Computed values

DFT (r2SCAN) predicts that Sn3(P2O7)2 (space group P21/c) has an rms vibrational amplitude of Sn in the a direction at 298 K of 0.109 angstrom, an RMS atomic displacement (Sn, b axis, 298 K) of 0.105 angstrom, an rms thermal displacement of Sn atoms parallel to c at 298 K of 0.112 angstrom, an rms vibrational amplitude of P in the a direction at 298 K of 0.095 angstrom, an RMS atomic displacement (P, b axis, 298 K) of 0.096 angstrom and an rms thermal displacement of P atoms parallel to c at 298 K of 0.100 angstrom.
DFT (r2SCAN) predicts that In3TaO7 (space group P-1) has an energy above the hull (EAH) of 99 meV per atom, a crystal binding energy relative to isolated atoms of 5.36 eV per atom, a mass density of 7.80 g/cm3 and a formation energy with SOC of -2.175 eV per atom.
Boltzmann equation in r2SCAN predicts that ZnInAsSe (space group R3m) has a relative coherence contribution to the lattice thermal conductivity at 300 K (BTE, r2SCAN) of 0.95 %, a κL anisotropy (max/min) at 300 K from the r²SCAN phonon BTE of 1.02, a lowest directional κL at 300 K (r2SCAN, phonon BTE) of 8.97 W/m·K, a ⟨Γ/ω⟩ (phonon BTE, r2SCAN, 300 K) of 1.65 % and an average lattice thermal conductivity at 300 K (r2SCAN) of 9.04 W/m·K.
r2SCAN with HSE06 band edges predicts that O vacancy in Tl2(IO3)3 (space group P-1) (site 2i at 0.41 0.2 0.41, in equilibrium with the phases into which the crystal would decompose) (remark: further charges may be stable; From another starting structure this defect rearranged the whole cell, so a lower form exists, its energies are upper limits, and its levels may be wrong) has a formation energy in the +2 charge state with the Fermi level at the valence band maximum of -0.99 eV, a formation energy in the +1 charge state with the Fermi level at the valence band maximum of 0.38 eV and a formation energy in the 0 charge state with the Fermi level at the valence band maximum of 1.39 eV.